Computed values

indium aluminum nitride (InAl2N3) in Cc / HSE06 hybrid DFT / calculated band gap 3.22 eV
GaCuRhMg3Y3 in P-6 / r2SCAN meta-GGA / reflectance (450 nm) 60 % / reflectance (550 nm) 64 % / reflectance (633 nm) 59 % / reflectance (650 nm) 58 %
SrRh2SiGe in I4mm, neutral Rh vacancy, 25-atom cell, from the pure elements / DFT-LDA (remark: doubtful: it includes the strain energy of another functional's geometry) / defect formation energy 2.39 eV
glassy 78ZnO·18.9Al2O3·3In2O3 / r2SCAN+rVV10 (remark: a learned potential made the glass; this method failed its lab check; its conductivities tend to be low) / Allen-Feldman thermal conductivity at 300 K 0.746 W/(m K) / thermal diffusivity at 300 K 0.292 mm²/s